{"compound": "SrGa2P2", "space_group": "P2/m", "method": "DFT-r2SCAN", "nearest neighbours (Ga–Ga) [Å]": 2.40, "nearest neighbours (Ga–P) [Å]": 2.41, "nearest neighbours (Sr–P) [Å]": 2.99}
{"compound": "V4W3Mo4", "space_group": "I4/mmm, no. 139", "method": "DFT-r2SCAN", "nearest neighbours (V–V) [Å]": 2.65, "nearest neighbours (V–Mo) [Å]": 2.66, "nearest neighbours (V–W) [Å]": 2.68, "nearest neighbours (W–Mo) [Å]": 2.70}
{"compound": "MgAl2S4", "space_group": "I-4, no. 82", "method": "DFT-r2SCAN", "nearest neighbours (Al–S) [Å]": 2.26, "nearest neighbours (Mg–S) [Å]": 2.46}
{"compound": "Li2Mg2Rh2InGa", "space_group": "P-4m2, no. 115", "method": "DFT-r2SCAN", "nearest neighbours (Mg–Rh) [Å]": 2.65, "nearest neighbours (Rh–Ga) [Å]": 2.65, "nearest neighbours (Li–Mg) [Å]": 2.66, "nearest neighbours (Li–In) [Å]": 2.77}
{"compound": "Pd6Au5In", "space_group": "Immm, no. 71", "method": "DFT-r2SCAN", "nearest neighbours (Pd–In) [Å]": 2.76, "nearest neighbours (Pd–Au) [Å]": 2.78}
{"compound": "La2IrGa3", "space_group": "Cm, no. 8", "method": "DFT-r2SCAN", "nearest neighbours (Ir–Ga) [Å]": 2.52, "nearest neighbours (Ga–Ga) [Å]": 2.58, "nearest neighbours (La–Ir) [Å]": 3.10, "nearest neighbours (La–Ga) [Å]": 3.15}
{"compound": "Lu4Zr3O12", "space_group": "P-1, no. 2", "method": "DFT-r2SCAN", "nearest neighbours (Zr–O) [Å]": 2.05, "nearest neighbours (Lu–O) [Å]": 2.17}
{"compound": "Pd12SnSb3", "space_group": "P4/mmm, no. 123", "method": "DFT-r2SCAN", "nearest neighbours (Pd–Pd) [Å]": 2.83, "nearest neighbours (Pd–Sb) [Å]": 2.83, "nearest neighbours (Pd–Sn) [Å]": 2.83}
{"compound": "K5NaO2Cl2", "space_group": "Amm2, no. 38", "method": "r2SCAN+rVV10", "nearest neighbours (Na–O) [Å]": 2.20, "nearest neighbours (K–O) [Å]": 2.57, "nearest neighbours (K–Cl) [Å]": 3.20, "nearest neighbours (Na–Cl) [Å]": 3.25}
{"compound": "TiMo2Ge6", "space_group": "C222, no. 21", "method": "DFT-r2SCAN", "nearest neighbours (Ge–Ge) [Å]": 2.61, "nearest neighbours (Mo–Ge) [Å]": 2.63, "nearest neighbours (Ti–Ge) [Å]": 2.63}
{"compound": "Cu2InGaS4", "space_group": "I-4, no. 82", "method": "DFT-r2SCAN", "nearest neighbours (Cu–S) [Å]": 2.30, "nearest neighbours (Ga–S) [Å]": 2.30, "nearest neighbours (In–S) [Å]": 2.48}
{"compound": "NiPtCuSn", "space_group": "Pmmm, no. 47", "method": "DFT-r2SCAN", "nearest neighbours (Ni–Sn) [Å]": 2.68, "nearest neighbours (Pt–Cu) [Å]": 2.68}